Computed values

## RbTaOI₄ (space group C2)
r²SCAN+D3(BJ) results
unit cell volume: 474.4 Å³
number of formula units Z: 2

## Ba₂GaSe₄ (space group P2₁/c)
PBE0 results
unit cell volume (Z = 8): 1744 Å³
volume per atom: 31.14 Å³

## BaVNiAs₂ (space group I4̄m2)
DFT-r2SCAN results
volume of the unit cell (10 atoms): 212.5 Å³

## PbSe (space group Cmcm)
rev-vdW-DF2 results
volume of the conventional unit cell: 229.8 Å³
number of formula units Z: 4
volume per atom: 28.72 Å³

## BeCd₃Te₄ (space group I4̄2m)
DFT-r2SCAN results
unit cell volume: 505.0 Å³
number of atoms in the cell: 16

## Tl3NbS4 (space group I-43m)
DFT-PBEsol results
unit cell volume (Z = 2): 435.3 Å³

## HgBa₂FeO₄ (space group P4/mmm)
SevenNet-l3i5 (machine-learned potential) results
remark: doubtful: it relaxed to a cell whose proportions differ from the given one's by over 8%
volume of the unit cell (8 atoms): 146.7 Å³

## TiPt2Cd (space group Pmmn)
DFT-r2SCAN results
volume of the unit cell: 128.5 Å³
number of atoms in the cell: 8

## SrLa₅In₄ (space group P4/mmm)
DFT-r2SCAN results
cell volume V: 345.3 Å³
number of formula units Z: 1

## Ca₂PbSnTe₄ (space group P4/mmm)
r²SCAN+rVV10 results
volume of the conventional unit cell (8 atoms): 261.0 Å³
volume per atom: 32.63 Å³

## ZrTeSe (space group P3̄m1)
HSE06+D3(BJ) results
unit-cell volume (Z = 4): 309.3 Å³
volume per atom: 25.77 Å³

## ZnSiO₃ (space group Cmme)
DFT-HSE06 results
cell volume V (Z = 4): 280.4 Å³
volume per atom: 14.02 Å³